formula & symmetry & system & method & remark & result & lab value \\
\hline
Lu$_{2}$PoS$_{2}$ & Immm & - & r²SCAN+rVV10 & - & EFG V$_{zz}$ (Lu) 5.83 ×10²¹ V/m²; EFG asymmetry (Lu) 0.75; magnitude of C$_{Q}$(Lu) 492 MHz; Lu NQR frequency ν$_{NQR}$ (highest line) 99.1 MHz; EFG V$_{zz}$ (Po) -13.9 ×10²¹ V/m²; EFG asymmetry (Po) 0.14 & - \\
Cd$_{3}$Zn$_{2}$S$_{3}$Se$_{2}$ & Imm2 & (100) surface plane, film 8.1 angstroms in thickness & LDA & doubtful: it includes the strain energy of another functional's geometry & specific surface energy 0.5 J m-2 & - \\
CsCO3 & P21/c & - & r²SCAN & - & enthalpy of formation -1.5 eV/atom & - \\
zirconium titanium molybdenum oxide (ZrTiMoO$_{6}$) & Pc & - & r²SCAN+U & - & absolute difference between majority- and minority-spin VBM energies 1.16 eV; CBM offset between the two spin channels 0.72 eV & - \\
YZrGa intermetallic & I4/mmm & - & r²SCAN & - & spin polarisation P(E$_{F}$) -7 % & - \\
Y5Sb2Te2 & Cmce & - & r²SCAN+rVV10 & - & enthalpy of formation -1.3 eV/atom & - \\
La$_{9}$In$_{4}$ intermetallic & I4/m & - & r²SCAN & - & DOS at the Fermi level 1.08 per eV per atom & - \\
CaRuO3 & Pnma & (001) surface, 10.6 Å film & r²SCAN+rVV10 & doubtful: the result may have an error that comes from the set-up or the analysis & largest local spin magnetic moment μ$_{spin}$ 1.263 μB & - \\
strontium ruthenium oxide (Sr$_{7}$Ru$_{4}$O$_{19}$) & C2/m & - & HSE06 & - & calculated smallest direct gap 0.51 eV & - \\
yttrium iridium boride (Y$_{2}$IrB$_{10}$) & Pbam & - & r²SCAN & - & optical dielectric constant (real part, 633 nm) 8.6; imaginary part of the relative permittivity at 633 nm 9.2 & - \\
Sc2HfZnN & P4/mmm & - & r²SCAN & - & Fermi-level DOS projected onto Sc 3d orbitals (per eV per Sc atom) 0.52; Fermi-level DOS projected onto Hf 5d orbitals (per eV per Hf atom) 0.67; Fermi-level DOS projected onto Zn 3d orbitals (per eV per Zn atom) 0.017; Fermi-level DOS projected onto N 2p orbitals (per eV per N atom) 0.032 & - \\
Y$_{6}$SbS$_{5}$ & C2/m & - & r²SCAN & - & unscreened Drude plasma energy 3.94 eV; unscreened plasma energy (minimum over polarisation directions) 3.55 eV; lowest plasmon energy ħω_pl 2.32 eV; energy width of the transparent range above the plasmon 0.00 eV; plasmonic quality factor −ε$_{1}$/ε$_{2}$ at 633 nm 1.3; percentage of solar radiation absorbed by an opaque slab 40 % & - \\
Rb2Ag2SiS4 & C2/c & - & r²SCAN+rVV10 & - & EFG V$_{zz}$ (Si) -0.77 ×10²¹ V/m²; EFG asymmetry (Si) 0.60 & - \\
TiMo$_{2}$Ru intermetallic & I4/mmm & - & WC & doubtful: it includes the strain energy of another functional's geometry & enthalpy of formation -0.2 eV/atom & - \\
Rh5Al2As & Pbam & - & r²SCAN & - & distance between the nearest rhodium and arsenic atoms 2.40 Å; distance between the nearest rhodium and aluminum atoms 2.47 Å & - \\
LiV(HPO4)(PO4) & Pc & - & r²SCAN+U & the magnetic order is undecided & magnetic moment 0.1 μB/atom & - \\
calcium magnesium copper silicide (CaMg$_{2}$Cu$_{2}$Si$_{2}$) & R$\bar{3}$m & - & r²SCAN & - & calculated band gap E$_{g}$ 0.0 eV & - \\
ZrSe2 on WTeS & - & - & r²SCAN+rVV10 with HSE06 band edges & this method failed a lab check: barrier for holes & valence band step from ZrSe$_{2}$ to WTeS -0.060 eV & - \\
Ca$_{2}$Mg$_{3}$In$_{2}$ intermetallic & C2/m & - & r²SCAN & - & ħω_p 4.13 eV; Fermi-surface rms average of v$_{F}$ 6.73 ×10⁵ m/s; ρ·λ 20.8 ×10⁻¹⁶ Ω m²; minimum plasma frequency 2.61 eV; plasma frequency along the direction where it is highest 5.00 eV; ρλ product along the best axis 16.5 ×10⁻¹⁶ Ω m² & - \\
LiB3O5 & P21 & - & r²SCAN & - & enthalpy of formation -2.5 eV/atom & LiB3O5 (orthorhombic, Pna21): formation enthalpy = -2335.9 kJ/mol (298 K) \\
SrTaAsO$_{6}$ & P312 & - & r²SCAN & - & elastic modulus c$_{11}$ 259 GPa; elastic modulus c$_{12}$ 128 GPa; elastic modulus c$_{13}$ 57.1 GPa; elastic modulus c$_{33}$ 119 GPa; elastic modulus c$_{44}$ 41.8 GPa; elastic modulus c$_{15}$ 19.4 GPa & - \\
K$_{2}$ZnZrSeS$_{3}$ & Cm & - & r²SCAN & - & enthalpy of formation -1.5 eV/atom & - \\
magnesium cadmium telluride (MgCd$_{3}$Te$_{4}$) & Amm2 & - & r²SCAN+rVV10 and r²SCAN & - & wavenumber of the most intense Raman band 115 cm^-1; area percentage of the strongest Raman peak 23; scattering efficiency of the strongest Raman line 44 ×10⁻⁹ per cm per sr; total Raman scattering efficiency 190 ×10⁻⁹ per cm per sr; average high-frequency dielectric constant ε$_{∞}$ 6.71 & - \\
CuMo$_{8}$ intermetallic & I4/mmm & +0.5% uniaxial strain parallel to [110] & PET-OMAD-S (machine-learned potential) & - & atomic volume 15 Å3/atom & - \\
a-Sr$_{0.36}$B$_{0.35}$Si$_{0.29}$O$_{1.36}$N$_{0.07}$ & - & - & r²SCAN & a learned potential made the glass & dielectric constant κ (static) 8.156 & - \\
Tl$_{8}$Po$_{3}$ & C2/m & - & r²SCAN+rVV10 & - & DOS at the Fermi level 0.24 per eV per atom & - \\
HgPb$_{2}$Sn$_{3}$Te$_{5}$Se & Cm & - & r²SCAN & - & average of the 6 shortest interatomic distances from the Hg site 3.203 Å & - \\
LaCo$_{6}$Ga$_{12}$ intermetallic & R$\bar{3}$m & - & r²SCAN & - & maximum local spin magnetic moment μ$_{spin}$ within a sphere 0.68 μB & - \\
Sc$_{3}$Pt$_{2}$Ga$_{9}$ intermetallic & Immm & - & r²SCAN & - & interband imaginary permittivity ε″ at 0.5 eV 32; interband imaginary permittivity ε″ at 0.75 eV 27; interband imaginary permittivity ε″ at 1 eV 31; interband imaginary permittivity ε″ at 1.25 eV 29; interband imaginary permittivity ε″ at 1.5 eV 27; interband imaginary permittivity ε″ at 2 eV 27 & - \\
scandium hafnium palladium germanide (Sc$_{2}$HfPd$_{3}$Ge$_{3}$) & Amm2 & - & r²SCAN & - & incompressibility 142 GPa & - \\
ScHfRuRh intermetallic & F$\bar{4}$3m & - & r²SCAN & - & shear modulus G 83.8 GPa; Young's modulus 217 GPa; Poisson's ratio ν 0.30; crystal density 10.6 g/cc; bulk modulus 179 GPa; universal anisotropy index A^U 0.17 & - \\
NaLi2SrCaPN4 & P21 & site: Sr & r²SCAN+U, at the ground state's structure & - & estimated E$_{C}$ − E_5d(Ce³⁺) 0.50 eV & - \\